Computed values

At the the Bethe-Salpeter equation (on r2SCAN's bands) level, HAsTeO5 (P21/c) shows an Eb^BSE (lowest singlet exciton) of 0.726 eV, an exciton singlet–triplet splitting of 563.3 meV, a f_osc (first bright exciton, optimal polarization) of 3.7 per nm³, a total oscillator strength f_tot of the first bright exciton of 1.24 per nm³, an energy spacing from the lowest singlet exciton (S1) to the first nondark one of 0.000 meV and an energy of the first bright exciton relative to the lowest singlet exciton of 0.000 meV. According to the Bethe-Salpeter equation (on r2SCAN's bands), aluminum tetraoxycarbide (Cmc21) (gap: HSE06) has an Eb^BSE (lowest singlet exciton) of 0.603 eV, an energy of the first bright exciton relative to the lowest singlet exciton of 0.000 meV, an energy spacing from the lowest singlet exciton (S1) to the first nondark one of 0.000 meV, a total oscillator strength f_tot of the first bright exciton of 0.43 per nm³ and a f_osc (first bright exciton, optimal polarization) of 1.3 per nm³.